monoclinic AgHfPd in C2/m by DFT-r2SCAN -> energy above hull 6 meV/atom, cohesive energy 4.93 eV/atom, states at Fermi level 0.33 per eV per atom, unenhanced Sommerfeld coefficient 2.34 mJ/(mol K²), density 12.35 g/cm³, formation energy with spin-orbit coupling -0.489 eV/atom